Computed values

With DFT (r2SCAN), we obtain for a neutral Ni vacancy in Ir1 Ni1 Sc2 (space group Fm-3m) a change in total supercell magnetisation on introducing a vacancy of 0.00 Bohr magnetons.
Calculations on NaVF4 (space group P21/c) (at 300 K) with r2SCAN+U yield a median mean free path of heat-carrying phonons of 5.0 nm, a median group speed of heat-conducting phonon modes of 2.2 km/s and a median τph (heat carriers) of 2.2 ps.
With hybrid DFT (HSE06), we obtain for Cd1 Y2 Zn2 (space group P4/mbm) (lattice parameters set to Y2Zn2In values) (remark: doubtful) an electronic density of states near the Fermi level (within about 0.2 eV) of 0.744 states/eV per atom.
Calculations on BaPt2Zn2 (space group I4/mmm) with DFT (r2SCAN) yield a density of states at the Fermi level with spin-orbit coupling of 0.37 per eV per atom.
With DFT (r2SCAN), we obtain for Ag1 Cu1 Zr2 (space group P4mm) a cell volume per atom of 18.7 Å³/atom.
Calculations on amorphous In–Ge–Te (20 at.% In, 17 at.% Ge and 63 at.% Te) with r2SCAN+rVV10 (remark: a learned potential made the glass; its conductivities tend to be high) yield a k_min(300 K) in the Cahill-Pohl model of 0.26 W/(m·K), a κ_min (Cahill-Pohl, high-T limit) of 0.27 W/(m·K), a longitudinal sound velocity vl of 2.39 km/s and a vT of 1.31 km/s.
Calculations on Al1 Ti2 Zr1 (space group Cmcm) with DFT (r2SCAN) yield a B0 of 103 GPa.
With DFT (r2SCAN), we obtain for C2 In3 La9 (space group P-3m1) a 5d-projected electron count per La site in the occupied bands of 2.1, an occupied La 5d band centre relative to EF of -1.55 eV, a 4f-projected electron count per La site in the occupied bands of 0.1, an occupied La 4f band centre relative to EF of -1.41 eV, a 5s-projected electron count per In site in the occupied bands of 1.2 and an occupied In 5s band centre relative to EF of -5.04 eV.
Calculations on LiTaOsSi (space group F-43m) with PET-OMat-S+D3(BJ) (machine-learned potential) yield a B0 of 213 GPa.
Calculations on Al2 Ru1 Zr1 (space group F-43m) with DFT-PBEsol (remark: without LO-TO splitting) yield a maximum zone-center phonon frequency (no LO-TO splitting) of 342 cm-1.
With r2SCAN + spin-orbit coupling, we obtain for n-type carriers in O1 Zn1 (space group P6_3mc) a Seebeck coefficient α for a doping density of 1e+18/cm³ at 300 K of -281 μV K⁻¹, a Seebeck coefficient α for a doping density of 1e+19/cm³ at 300 K of -112 μV K⁻¹ and a Seebeck coefficient α for a doping density of 1e+20/cm³ at 300 K of -35 μV K⁻¹.
Calculations on F5 Fe1 Mg1 (space group P2_1/c) with r2SCAN+U shifted to the HSE06 gap yield a long-wavelength refractive index of 1.48, an electronic dielectric constant of 2.20, an index of refraction at 589 nm of 1.50, a Δn (long-wavelength limit) of 0.034, a birefringence (λ = 589 nm) of 0.037 and an Abbe number (νd) of 45.
With MACE-MPA-0 (machine-learned potential), we obtain for In3 Mg2 Sc1 (space group Cmmm) (remark: without LO-TO splitting) a maximum zone-center phonon frequency (no LO-TO splitting) of 201 cm-1.
Calculations on CuAl2-type In2Cu ([001]–[100] shear strain: +3%) with DFT (r2SCAN) yield a lowest optical phonon frequency at Γ (imaginary shown as negative) of 69.06 cm-1.
With PET-MAD-S 1.6 (machine-learned potential), we obtain for Ga2 In1 N5 Sc2 (space group C2/m) a Hill shear modulus of 119.5 GPa, a Young's modulus (Voigt–Reuss–Hill average) of 300.6 GPa, a highest zone-center phonon frequency of the computed cell of 664.6 cm-1, a ν_VRH of 0.257, a polycrystalline P-wave velocity of 7.580 km/s and a transverse acoustic velocity vT in polycrystalline form of 4.333 km/s.
Calculations on MgRh4Ge6 (space group I-42m) with DFT (r2SCAN) yield a CIELAB lightness of 75, a redness (a*) of -2, a b* of 2 and a chroma in the CIE L*a*b* colour space of 2.